ordered MgZr1.5Ti0.5C (space group #156) by DFT (r2SCAN) => field gradient Vzz (Ti) 2.72 ×10²¹ V/m², field gradient's asymmetry (Ti) 0.00, quadrupole coupling size (Ti) 16.2 MHz, highest NQR line (Ti) 3.48 MHz
LaPu2O6 (space group #8) by r2SCAN+U => field gradient Vzz (La) -3.99 ×10²¹ V/m², field gradient's asymmetry (La) 0.07, quadrupole coupling size (La) 19.9 MHz, highest NQR line (La) 4.25 MHz
ScMnC2 (space group #194) by DFT (r2SCAN) => field gradient Vzz (Sc) -0.28 ×10²¹ V/m², field gradient's asymmetry (Sc) 0.65, quadrupole coupling size (Sc) 1.48 MHz, highest NQR line (Sc) 0.303 MHz, field gradient Vzz (Mn) 0.81 ×10²¹ V/m², field gradient's asymmetry (Mn) 0.45
Ta6Mo5Mn (space group #71) by DFT (r2SCAN) => field gradient Vzz (Mn) 0.35 ×10²¹ V/m², field gradient's asymmetry (Mn) 0.49, quadrupole coupling size (Mn) 2.78 MHz, highest NQR line (Mn) 0.801 MHz
V2CSe2 (space group R-3m) by r2SCAN+rVV10 => field gradient Vzz (Se) -14.6 ×10²¹ V/m², field gradient's asymmetry (Se) 0.03
Sc3Ru2Cu (space group #65) by DFT (r2SCAN) => field gradient Vzz (Ru) -4.46 ×10²¹ V/m², field gradient's asymmetry (Ru) 0.52, quadrupole coupling size (Ru) 49.7 MHz, highest NQR line (Ru) 14.2 MHz, field gradient Vzz (Cu) 2.39 ×10²¹ V/m², field gradient's asymmetry (Cu) 0.06
Sr2Co(OH)6 (space group #14) by r2SCAN+U => field gradient Vzz (Sr) -2.45 ×10²¹ V/m², field gradient's asymmetry (Sr) 0.62, quadrupole coupling size (Sr) 18.0 MHz, highest NQR line (Sr) 2.91 MHz, field gradient Vzz (Co) 10.8 ×10²¹ V/m², field gradient's asymmetry (Co) 0.13
Mg4W2O9 (space group #15) by r2SCAN+U => field gradient Vzz (W) 20.4 ×10²¹ V/m², field gradient's asymmetry (W) 0.25
Sc6Ag3Zn (space group #11) by DFT (r2SCAN) => field gradient Vzz (Zn) 2.61 ×10²¹ V/m², field gradient's asymmetry (Zn) 0.55, quadrupole coupling size (Zn) 7.71 MHz, highest NQR line (Zn) 2.20 MHz
Ba3RhIn3 (space group #12) by DFT (r2SCAN) => field gradient Vzz (Rh) -6.59 ×10²¹ V/m², field gradient's asymmetry (Rh) 0.20
NiAuS2 (space group R-3m) by DFT (r2SCAN) => field gradient Vzz (Ni) 2.23 ×10²¹ V/m², field gradient's asymmetry (Ni) 0.00, quadrupole coupling size (Ni) 8.74 MHz, highest NQR line (Ni) 4.37 MHz, field gradient Vzz (S) 1.59 ×10²¹ V/m², field gradient's asymmetry (S) 0.00
Mg5InAl2 (space group I4/mcm) by DFT (r2SCAN) => field gradient Vzz (In) 7.63 ×10²¹ V/m², field gradient's asymmetry (In) 0.00, quadrupole coupling size (In) 142 MHz, highest NQR line (In) 23.7 MHz, field gradient Vzz (Al) -0.58 ×10²¹ V/m², field gradient's asymmetry (Al) 0.20
La3ZnGaSe7 (space group #173) by r2SCAN+rVV10 => field gradient Vzz (La) 7.34 ×10²¹ V/m², field gradient's asymmetry (La) 0.85, quadrupole coupling size (La) 36.5 MHz, highest NQR line (La) 7.22 MHz, field gradient Vzz (Zn) 14.8 ×10²¹ V/m², field gradient's asymmetry (Zn) 0.00
Ca2Pd2Zn15 (space group R-3m) by DFT (r2SCAN) => field gradient Vzz (Ca) -0.53 ×10²¹ V/m², field gradient's asymmetry (Ca) 0.00, quadrupole coupling size (Ca) 0.519 MHz, highest NQR line (Ca) 0.111 MHz, field gradient Vzz (Pd) 1.65 ×10²¹ V/m², field gradient's asymmetry (Pd) 0.00
Pb2(BO3)F (space group #176) by DFT (r2SCAN) => field gradient Vzz (Pb) -31.6 ×10²¹ V/m², field gradient's asymmetry (Pb) 0.29, field gradient Vzz (B) 2.75 ×10²¹ V/m², field gradient's asymmetry (B) 0.05, quadrupole coupling size (B) 2.70 MHz, highest NQR line (B) 1.35 MHz
Mg4InGa2 (space group #166) by DFT (r2SCAN) => field gradient Vzz (In) 1.54 ×10²¹ V/m², field gradient's asymmetry (In) 0.00, quadrupole coupling size (In) 28.8 MHz, highest NQR line (In) 4.79 MHz, field gradient Vzz (Ga) 1.10 ×10²¹ V/m², field gradient's asymmetry (Ga) 0.00
CaIn2SnO6 (space group #146) by DFT (r2SCAN) => field gradient Vzz (Ca) 2.27 ×10²¹ V/m², field gradient's asymmetry (Ca) 0.00, quadrupole coupling size (Ca) 2.24 MHz, highest NQR line (Ca) 0.480 MHz, field gradient Vzz (Sn) 1.80 ×10²¹ V/m², field gradient's asymmetry (Sn) 0.00
Y3Ru2Ge7 (space group #65) by DFT (r2SCAN) => field gradient Vzz (Ru) -2.68 ×10²¹ V/m², field gradient's asymmetry (Ru) 0.66, quadrupole coupling size (Ru) 29.8 MHz, highest NQR line (Ru) 8.33 MHz
Ba2Ag5Sn3 (space group #72) by DFT (r2SCAN) => field gradient Vzz (Ba) 3.65 ×10²¹ V/m², field gradient's asymmetry (Ba) 0.31, quadrupole coupling size (Ba) 20.8 MHz, highest NQR line (Ba) 10.6 MHz
Sr3WO5Cl2 (space group #63) by DFT (r2SCAN) => field gradient Vzz (W) 39.5 ×10²¹ V/m², field gradient's asymmetry (W) 0.03
CoTi2O5 (space group Cmcm) by r2SCAN+U => field gradient Vzz (Co) 4.96 ×10²¹ V/m², field gradient's asymmetry (Co) 0.69, quadrupole coupling size (Co) 50.4 MHz, highest NQR line (Co) 10.2 MHz, field gradient Vzz (Ti) 1.81 ×10²¹ V/m², field gradient's asymmetry (Ti) 0.60
LaMgPdAg (space group R3m) by DFT (r2SCAN) => field gradient Vzz (Ag) 8.40 ×10²¹ V/m², field gradient's asymmetry (Ag) 0.00
Ba5SnBi2 (space group #62) by r2SCAN+rVV10 => field gradient Vzz (Sn) 8.34 ×10²¹ V/m², field gradient's asymmetry (Sn) 0.89, field gradient Vzz (Bi) 11.3 ×10²¹ V/m², field gradient's asymmetry (Bi) 0.99, quadrupole coupling size (Bi) 115 MHz, highest NQR line (Bi) 17.5 MHz
TiAu8Al2 (space group C2/m) by DFT (r2SCAN) => field gradient Vzz (Ti) 2.93 ×10²¹ V/m², field gradient's asymmetry (Ti) 0.23, quadrupole coupling size (Ti) 17.5 MHz, highest NQR line (Ti) 3.73 MHz, field gradient Vzz (Al) -1.99 ×10²¹ V/m², field gradient's asymmetry (Al) 0.14
TlCuAmSe3 (space group #63) by r2SCAN+rVV10 => field gradient Vzz (Tl) 3.44 ×10²¹ V/m², field gradient's asymmetry (Tl) 0.47, field gradient Vzz (Cu) -0.41 ×10²¹ V/m², field gradient's asymmetry (Cu) 0.25, quadrupole coupling size (Cu) 2.19 MHz, highest NQR line (Cu) 1.11 MHz
SrSnSe2 (space group #11) by r2SCAN+rVV10 => field gradient Vzz (Sr) 1.83 ×10²¹ V/m², field gradient's asymmetry (Sr) 0.44, quadrupole coupling size (Sr) 13.5 MHz, highest NQR line (Sr) 2.21 MHz, field gradient Vzz (Sn) 6.62 ×10²¹ V/m², field gradient's asymmetry (Sn) 0.38
SrCu4Si2 (space group #140) by DFT (r2SCAN) => field gradient Vzz (Sr) 11.8 ×10²¹ V/m², field gradient's asymmetry (Sr) 0.00, quadrupole coupling size (Sr) 86.7 MHz, highest NQR line (Sr) 14.5 MHz, field gradient Vzz (Cu) -2.46 ×10²¹ V/m², field gradient's asymmetry (Cu) 0.06
Pd2SbTe3 (space group #164) by DFT (r2SCAN) => field gradient Vzz (Sb) 13.6 ×10²¹ V/m², field gradient's asymmetry (Sb) 0.00, quadrupole coupling size (Sb) 179 MHz, highest NQR line (Sb) 53.6 MHz, field gradient Vzz (Te) 7.81 ×10²¹ V/m², field gradient's asymmetry (Te) 0.23
ordered Cs1.5K0.5SeO3 (space group #164) by DFT (r2SCAN) => field gradient Vzz (K) -0.25 ×10²¹ V/m², field gradient's asymmetry (K) 0.00, quadrupole coupling size (K) 0.358 MHz, highest NQR line (K) 0.179 MHz, field gradient Vzz (Se) -32.2 ×10²¹ V/m², field gradient's asymmetry (Se) 0.00
Cs4MnAs2Cl12 (space group #166) by r2SCAN+U+rVV10 => field gradient Vzz (Mn) -0.25 ×10²¹ V/m², field gradient's asymmetry (Mn) 0.01, quadrupole coupling size (Mn) 2.00 MHz, highest NQR line (Mn) 0.600 MHz, field gradient Vzz (As) -5.80 ×10²¹ V/m², field gradient's asymmetry (As) 0.01
La2Ni8Sb (space group #38) by DFT (r2SCAN) => field gradient Vzz (La) 2.49 ×10²¹ V/m², field gradient's asymmetry (La) 0.90, quadrupole coupling size (La) 12.4 MHz, highest NQR line (La) 2.43 MHz, field gradient Vzz (Sb) 1.17 ×10²¹ V/m², field gradient's asymmetry (Sb) 0.41
Sr3Ce2HfAs6 (space group #12) by r2SCAN+rVV10 => field gradient Vzz (Hf) 0.48 ×10²¹ V/m², field gradient's asymmetry (Hf) 0.19, quadrupole coupling size (Hf) 39.3 MHz, highest NQR line (Hf) 8.39 MHz